Computed values

Task: estimate the DFT-r2SCAN result for Ba3MgIr2O9 in P63/mmc.
Answer: maximum spin moment within an atomic sphere 0.34 μ_B and ΔE (lowest non-altermagnetic order minus lowest altermagnetic order) -9.5 meV per magnetic atom